Simulation summary

Compound & Symmetry & System & Functional & Mean atomic volume [Å³ per atom] \\
\hline
Cd$_{3}$SnSe$_{2}$Te$_{2}$ & R3m & - & rVV10 & 28 \\
Mg2ScTaO6 & R3 & +0.75% biaxial strain in the (0001) plane & DFT-r2SCAN & 11 \\